[r²SCAN] Y2MgRh5Ge2 (yttrium magnesium rhodium germanide) (P4/mbm): Ge 4p orbital occupancy per atom = 2.8, mean energy of the filled germanium 4p states measured from the Fermi level = -4.30 eV
[r²SCAN] TlC4O2F2 (P-1): Tl 6s orbital occupancy per atom = 1.9, VBM-referenced center of mass of the occupied Tl 6s partial DOS = -2.52 eV, Tl 6p orbital occupancy per atom = 0.5, VBM-referenced center of mass of the occupied Tl 6p partial DOS = -3.65 eV, C 2p orbital occupancy per atom = 2.2, VBM-referenced center of mass of the occupied C 2p partial DOS = -5.60 eV
[r²SCAN] Ag2Sn intermetallic (C2/m): Ag 4d orbital occupancy per atom = 9.8, mean energy of the filled silver 4d states measured from the Fermi level = -5.11 eV, Sn 5s orbital occupancy per atom = 1.7, mean energy of the filled tin 5s states measured from the Fermi level = -7.25 eV, Sn 5p orbital occupancy per atom = 3.0, mean energy of the filled tin 5p states measured from the Fermi level = -3.40 eV
[r²SCAN] LaZn2Al3 intermetallic (C2/m): La 5d orbital occupancy per atom = 2.5, mean energy of the filled lanthanum 5d states measured from the Fermi level = -2.15 eV, La 4f orbital occupancy per atom = 0.2, mean energy of the filled lanthanum 4f states measured from the Fermi level = -1.47 eV, Zn 3d orbital occupancy per atom = 9.9, mean energy of the filled zinc 3d states measured from the Fermi level = -7.88 eV